Computed values

According to r2SCAN+rVV10, CdAg2SiTe4 (I-4) has a density of 5.80 g/cm³, an energy above competing phases of 6 meV/atom and a cohesive energy of 3.00 eV/atom.
At the r2SCAN level, SnSbO4 (Cmmm) shows an electrons per atom (filled shells, Sb 5p) of 1.2, a band centre from the valence band top (filled shells, Sb 5p) of -6.82 eV, an electrons per atom (filled shells, O 2p) of 5.0 and a band centre from the valence band top (filled shells, O 2p) of -5.11 eV.
At the r2SCAN+rVV10 level, OsAg2Br6 (R-3) shows a hole mass (in the ab plane) of 4.0 m_e and a hole mass (along c) of 4.2 m_e.
At the r2SCAN+rVV10 level, InBiS2 (R-3m) shows a unscreened plasma energy of free electrons of 4.45 eV, a least unscreened plasma energy over polarisations of 0.79 eV, a lowest plasmon of 1.64 eV, an interband onset of 1.69 eV, a width of clear window above plasmon of 0.04 eV and a sunlight absorbed by an opaque piece of 51 %.
At the HSE06+D3 level, Tl2TeI6 (P21/c) shows a formation energy of -0.39 eV/atom.
According to MACE-MPA-0 (machine-learned potential), Hf2Si3C5 (I-4m2) has a shear modulus (Hill average) of 46.20 GPa, a Young's modulus (Hill average) of 127.5 GPa, an elastic constant C11 of 322.7 GPa, an elastic constant C12 of 59.20 GPa, an elastic constant C13 of 146.4 GPa and an elastic constant C33 of 253.7 GPa.
At the r2SCAN+U level, CaFePuO6 (P-31c) shows an effective density of valence states at 300 K of 7.8e+20 per cm³, a distance to the next valence band of its spin of 0.00 eV and a distance to the valence top of the other spin of 0.29 eV.
According to r2SCAN with HSE06 band edges, Y5Sn3 deposited on Si (111) (remark: this method failed its lab check) has an electron barrier of 0.37 eV and a hole barrier of 0.75 eV.
At the r2SCAN level, Cs2AmAs2O8 (I41/amd) shows a site moments (Am) of 4.75 μB.
According to HSE06, a random solid solution of Mn1.5Ca0.5SiO4 (Pnma) has a calculated band gap of 3.89 eV.
At the rVV10 level, MnW2Te4Se2 (P3m1) (remark: not the ground state) shows a net magnetic moment of 0.30 μB/atom.
According to r2SCAN, GaPtFe (P63/mmc) has a formation energy of -0.39 eV/atom.
At the HSE06 level, SrO2Br2 (C2/m) shows a calculated band gap of 4.68 eV.
According to r2SCAN+rVV10, chalcopyrite AgAlTe2 (101) deposited on CdSb-type ZnAs (001) has a work of separation of 0.607 J/m², a shortest distance across of 2.53 Å and an interface dipole of -0.0247 eV.
According to r2SCAN+rVV10, Y(NO3)3 (yttrium nitrate) (P21/c) has an electron mass (along b) of 2.5 m_e, an electron mass (at 2° from c) of 3.3 m_e and an electron mass (at 2° from the normal to the bc plane) of 18 m_e.
At the r2SCAN+rVV10 with HSE06 band edges level, an oxygen atom occupying a nitrogen lattice site in C28H16Cu2FeN12 (P-1) (site 2i at 0.2 0.79 0.02) shows a unpaired electrons (charge +1) of 0.00 and a unpaired electrons (charge 0) of 1.
At the r2SCAN level, SrAgAl2 (R3m) shows a permittivity at 633 nm (ε1) of -2.8 and a permittivity at 633 nm (ε2) of 10.
At the r2SCAN with spin–orbit coupling level, chalcopyrite silver aluminum telluride shows a valence split off energy of 0.64 eV, a valence spin splitting of 18 meV, a valence spin splitting coefficient α of 0.42 eV Å, a conduction spin splitting of 0.00 meV and a conduction spin splitting coefficient α of 0.06 eV Å.
At the r2SCAN level, CuCo2La (Pmmn) shows a states at the Fermi level per eV per atom of its element (La 5d) of 0.50, a states at the Fermi level per eV per atom of its element (La 4f) of 0.054, a states at the Fermi level per eV per atom of its element (Co 3d) of 0.42 and a states at the Fermi level per eV per atom of its element (Cu 3d) of 0.11.
According to r2SCAN+rVV10, Ag4LiCl5 (P3m1) has an electron density of states mass of 0.58 m_e, an effective density of conduction states at 300 K of 1.1e+19 per cm³, a distance to the next conduction band of 0.45 eV, a hole mass of 7.0 m_e, a hole density of states mass of 4.7 m_e and an effective density of valence states at 300 K of 2.5e+20 per cm³.
At the r2SCAN+U level, CoMgAg2F6 (P21/c) shows a mean Bader basin volume (Ag) of 17.8 Å³, a mean Bader basin volume (Mg) of 4.4 Å³, a mean Bader basin volume (Co) of 8.8 Å³ and a mean Bader basin volume (F) of 12.3 Å³.
At the r2SCAN level, Al5Rh3La2 (Ibam) shows a reflectance (450 nm) of 46 %, a reflectance (550 nm) of 46 %, a reflectance (633 nm) of 51 % and a reflectance (650 nm) of 52 %.
At the MACE-MPA-0 (machine-learned potential) level, Sn3Ge5 (Cm) (+3% biaxial strain in the (001) plane) (remark: without LO-TO splitting) shows a highest zone-center phonon frequency of 213 cm-1.
At the r2SCAN level, YTlO3 (R-3) shows a r2SCAN gap without the coupling of 2.03 eV.